DFT results

With r²SCAN, we obtain for ordered Rb₃AuI₁.₅Br₀.₅ (space group C2/m) a binding energy Eb of the Frohlich hole polaron of 138 meV and a large-polaron binding energy for electrons of 51 meV.